r²SCAN gives TiCoAl2 in P4/mmm an energy above the convex hull of 51 meV/atom, an energy of cohesion of 4.62 eV/atom, a total density of states (TDOS) at E_F of 0.43 per eV per atom, a γ_band of 4.04 mJ/(mol K²) and a density of 4.84 g/cm^3. r²SCAN gives As1 C1 Hf3 in Cmcm an energy above the convex hull of 0.0 meV/atom, an energy of cohesion of 6.94 eV/atom, a total density of states (TDOS) at E_F of 0.36 per eV per atom, a γ_band of 4.20 mJ/(mol K²), a density of 12.52 g/cm^3 and a formation energy E_f calculated with spin–orbit coupling (SOC) of -1.031 eV/atom. r²SCAN+rVV10 predicts that BaEuMnS3 in Cmcm has an energy above the convex hull of 50 meV/atom, an energy of cohesion of 4.88 eV/atom, a total density of states (TDOS) at E_F of 0.24 per eV per atom, a γ_band of 3.36 mJ/(mol K²) and a density of 4.78 g/cm^3. r²SCAN predicts that Al2 Mn1 Rh1 in P4/mmm has an energy above the convex hull of 35 meV/atom, an energy of cohesion of 4.67 eV/atom, a total density of states (TDOS) at E_F of 0.32 per eV per atom, a γ_band of 3.04 mJ/(mol K²) and a density of 6.56 g/cm^3. r²SCAN predicts that ordered Sr0.5Ca0.5Al in Cmcm has an energy above the convex hull of 60 meV/atom, an energy of cohesion of 2.98 eV/atom, a total density of states (TDOS) at E_F of 0.41 per eV per atom, a γ_band of 1.92 mJ/(mol K²) and a density of 2.17 g/cm^3. r²SCAN+rVV10 predicts that Fr5 O2 Pd1 Se1 in P4/mmm has an energy above the convex hull of 49 meV/atom, a total density of states (TDOS) at E_F of 0.39 per eV per atom, a γ_band of 8.37 mJ/(mol K²), a density of 6.42 g/cm^3 and a formation energy E_f calculated with spin–orbit coupling (SOC) of -1.060 eV/atom. r²SCAN+rVV10 predicts that Ag2 Au1 Sb1 Se4 in I-4 has an energy above the convex hull of 124 meV/atom, an energy of cohesion of 3.02 eV/atom, a total density of states (TDOS) at E_F of 0.02 per eV per atom, a γ_band of 0.48 mJ/(mol K²), a density of 6.55 g/cm^3 and a formation energy E_f calculated with spin–orbit coupling (SOC) of -0.042 eV/atom. r²SCAN gives La1 Sr2 Zn3 in Cmmm an energy above the convex hull of 41 meV/atom, an energy of cohesion of 2.22 eV/atom, a total density of states (TDOS) at E_F of 0.65 per eV per atom, a γ_band of 9.18 mJ/(mol K²) and a density of 5.00 g/cm^3. r²SCAN predicts that Cu1 Si4 Zr2 in Cmcm has an energy above the convex hull of 6 meV/atom, an energy of cohesion of 5.45 eV/atom, a total density of states (TDOS) at E_F of 0.27 per eV per atom, a γ_band of 4.48 mJ/(mol K²) and a density of 5.31 g/cm^3. r²SCAN gives Bi1 O14 Ru4 Yb3 in R-3m an energy above the convex hull of 3 meV/atom, an energy of cohesion of 5.34 eV/atom, a total density of states (TDOS) at E_F of 0.81 per eV per atom, a γ_band of 41.8 mJ/(mol K²), a density of 8.60 g/cm^3 and a formation energy E_f calculated with spin–orbit coupling (SOC) of -1.999 eV/atom. r²SCAN predicts that B6 Ni20 Zr3 in Fm-3m has an energy above the convex hull of 0.0 meV/atom, an energy of cohesion of 5.50 eV/atom, a total density of states (TDOS) at E_F of 0.65 per eV per atom, a γ_band of 44.7 mJ/(mol K²) and a density of 8.44 g/cm^3. r²SCAN gives Ag1 Pt14 Sb1 in Cmmm an energy above the convex hull of 43 meV/atom, an energy of cohesion of 5.34 eV/atom, a total density of states (TDOS) at E_F of 0.91 per eV per atom, a γ_band of 34.4 mJ/(mol K²), a density of 19.38 g/cm^3 and a formation energy E_f calculated with spin–orbit coupling (SOC) of -0.015 eV/atom. r²SCAN predicts that Ir1 Ni5 in Cm has an energy above the convex hull of 57 meV/atom, an energy of cohesion of 5.01 eV/atom, a total density of states (TDOS) at E_F of 1.36 per eV per atom, a γ_band of 19.20 mJ/(mol K²), a density of 11.88 g/cm^3 and a formation energy E_f calculated with spin–orbit coupling (SOC) of 0.044 eV/atom. r²SCAN gives Zn2Ge in Fm-3m an energy above the convex hull of 77 meV/atom, an energy of cohesion of 2.20 eV/atom, a total density of states (TDOS) at E_F of 0.17 per eV per atom, a γ_band of 1.23 mJ/(mol K²) and a density of 6.37 g/cm^3. r²SCAN predicts that Cu1 Pd4 Se8 in F-43m has an energy above the convex hull of 18 meV/atom, an energy of cohesion of 3.42 eV/atom, a total density of states (TDOS) at E_F of 0.39 per eV per atom, a γ_band of 12.0 mJ/(mol K²) and a density of 6.59 g/cm^3. r²SCAN predicts that Ga6 Mg2 Ru1 in P-3m1 has an energy above the convex hull of 85 meV/atom, an energy of cohesion of 3.15 eV/atom, a total density of states (TDOS) at E_F of 0.28 per eV per atom, a γ_band of 5.94 mJ/(mol K²) and a density of 6.13 g/cm^3. r²SCAN gives Au1 In1 in P6_3/mmc an energy above the convex hull of 0.0 meV/atom, an energy of cohesion of 3.19 eV/atom, a total density of states (TDOS) at E_F of 0.41 per eV per atom, a γ_band of 1.92 mJ/(mol K²), a density of 11.59 g/cm^3 and a formation energy E_f calculated with spin–orbit coupling (SOC) of -0.292 eV/atom. When Au1 In1 (phase not stated) is measured, the formation enthalpy is -10.8 kcal/mol, or -0.234 eV/atom (298.15 K). r²SCAN gives Al1 Mo1 V14 in Cmmm an energy above the convex hull of 30 meV/atom, an energy of cohesion of 4.74 eV/atom, a total density of states (TDOS) at E_F of 1.01 per eV per atom, a γ_band of 38.2 mJ/(mol K²) and a density of 6.35 g/cm^3. r²SCAN+U predicts that Ag1 La7 Mn8 O24 in Pm-3m has an energy above the convex hull of 27 meV/atom, a total density of states (TDOS) at E_F of 0.08 per eV per atom, a γ_band of 7.2 mJ/(mol K²) and a density of 6.77 g/cm^3. r²SCAN predicts that Au2 Pd1 Y1 in Fmmm has an energy above the convex hull of 27 meV/atom, an energy of cohesion of 4.56 eV/atom, a total density of states (TDOS) at E_F of 0.33 per eV per atom, a γ_band of 3.08 mJ/(mol K²), a density of 13.02 g/cm^3 and a formation energy E_f calculated with spin–orbit coupling (SOC) of -0.800 eV/atom. r²SCAN predicts that In7 Pd2 Sc1 in I4/mmm has an energy above the convex hull of 0.0 meV/atom, an energy of cohesion of 3.36 eV/atom, a total density of states (TDOS) at E_F of 0.30 per eV per atom, a γ_band of 7.1 mJ/(mol K²) and a density of 7.98 g/cm^3. r²SCAN gives NiSnGe in Pnma an energy above the convex hull of 88 meV/atom, an energy of cohesion of 4.02 eV/atom, a total density of states (TDOS) at E_F of 0.37 per eV per atom, a γ_band of 2.64 mJ/(mol K²), a density of 7.80 g/cm^3 and a formation energy E_f calculated with spin–orbit coupling (SOC) of -0.086 eV/atom. r²SCAN predicts that LaPdPtGa in P-6m2 has an energy above the convex hull of 37 meV/atom, an energy of cohesion of 5.13 eV/atom, a total density of states (TDOS) at E_F of 0.45 per eV per atom, a γ_band of 4.20 mJ/(mol K²), a density of 10.26 g/cm^3 and a formation energy E_f calculated with spin–orbit coupling (SOC) of -0.975 eV/atom. r²SCAN gives ordered Hf0.2Zr0.8C in I4/mmm an energy above the convex hull of 3 meV/atom, an energy of cohesion of 7.74 eV/atom, a total density of states (TDOS) at E_F of 0.12 per eV per atom, a γ_band of 0.58 mJ/(mol K²), a density of 7.73 g/cm^3 and a formation energy E_f calculated with spin–orbit coupling (SOC) of -1.017 eV/atom.